Calculated properties

crystal	space group	system	expt.	method	result
rhombohedral La3Ru2	R-3c	-	-	r2SCAN meta-GGA	shear modulus G 13.5 GPa; Young's modulus of elasticity 36.6 GPa; Poisson ratio (ν) 0.35; density 7.20 g/cm^3; modulus of hydrostatic compression 41.9 GPa; universal anisotropy factor A_U 0.62
orthorhombic La3Al2Ge2	Immm	no spin	-	r2SCAN meta-GGA	shear modulus G 37.5 GPa; Young's modulus of elasticity 93.7 GPa
Sm(IO3)3	P21/c	-	Sm(IO3)3 (phase not stated): density = 5.58 g/cm³ (calculated X-ray density)	r2SCAN meta-GGA	shear modulus G 20.0 GPa; Young's modulus of elasticity 49.9 GPa; Poisson ratio (ν) 0.25; density 5.44 g/cm^3; modulus of hydrostatic compression 31.5 GPa; universal anisotropy factor A_U 0.79
BaZn2As2	P-3m1	-	-	r2SCAN meta-GGA	shear modulus G 35 GPa; Young's modulus of elasticity 87 GPa